DFT results

When non-crystalline Si-Mg-O-N (cation ratio Si:Mg = 62:38, N/(N+O) = 0.55) is calculated with r2SCAN+rVV10 (remark: a learned potential made the glass), the phonon contribution to the entropy at 300 K is 1.55 k_B per atom and the zero point energy EZP is 97.8 meV atom⁻¹.

We ran r2SCAN+rVV10 on amorphous Ge21Se47S20Te12 (remark: a learned potential made the glass) and found that its phonon contribution to the entropy at 300 K is 4.75 k_B per atom and its zero point energy EZP is 30.4 meV atom⁻¹.

We ran r2SCAN+rVV10 on non-crystalline Hf-Zr-O-N (cation ratio Hf:Zr = 53:47, N/(N+O) = 0.25) (remark: a learned potential made the glass) and found that its phonon contribution to the entropy at 300 K is 2.41 k_B per atom and its zero point energy EZP is 67.6 meV atom⁻¹.

We ran r2SCAN meta-GGA on amorphous Ti64B30W6 (remark: a learned potential made the glass) and found that its phonon contribution to the entropy at 300 K is 2.73 k_B per atom and its zero point energy EZP is 55.7 meV atom⁻¹.

We ran r2SCAN+rVV10 on non-crystalline Si-Al-Sr-O-N (cation ratio Si:Al:Sr = 50:35:15, N/(N+O) = 0.11) (remark: a learned potential made the glass) and found that its phonon contribution to the entropy at 300 K is 1.82 k_B per atom and its zero point energy EZP is 94.3 meV atom⁻¹.

We ran r2SCAN+rVV10 on non-crystalline Sn–Ge–Se (10 at.% Sn, 26 at.% Ge and 64 at.% Se) (remark: a learned potential made the glass) and found that its phonon contribution to the entropy at 300 K is 4.91 k_B per atom and its zero point energy EZP is 27.1 meV atom⁻¹.

We ran r2SCAN+rVV10 on non-crystalline Zr0.55Y0.45Ox (remark: a learned potential made the glass) and found that its phonon contribution to the entropy at 300 K is 2.38 k_B per atom and its zero point energy EZP is 64.3 meV atom⁻¹.

When a-Fe–W–B–C (66 at.% Fe, 15 at.% W, 10 at.% B and 9 at.% C) is calculated with r2SCAN meta-GGA (remark: a learned potential made the glass), the phonon contribution to the entropy at 300 K is 3.22 k_B per atom and the zero point energy EZP is 46.1 meV atom⁻¹.

When non-crystalline Al0.36Na0.31Si0.17Zr0.16Ox is calculated with r2SCAN+rVV10 (remark: a learned potential made the glass), the phonon contribution to the entropy at 300 K is 2.15 k_B per atom and the zero point energy EZP is 80.2 meV atom⁻¹.

When amorphous B78Si13H9 at 1.985 g/cm³ is calculated with r2SCAN+rVV10 (remark: a learned potential made the glass), the phonon contribution to the entropy at 300 K is 1.078 k_B per atom and the zero point energy EZP is 121 meV atom⁻¹.

We ran r2SCAN+rVV10 on amorphous Ge29Sn27In23Zn21 oxide (remark: a learned potential made the glass) and found that its phonon contribution to the entropy at 300 K is 2.47 k_B per atom and its zero point energy EZP is 68.5 meV atom⁻¹.

We ran r2SCAN+rVV10 on non-crystalline Ta0.5Si0.43Ti0.07Ox (remark: a learned potential made the glass) and found that its phonon contribution to the entropy at 300 K is 2.13 k_B per atom and its zero point energy EZP is 85.1 meV atom⁻¹.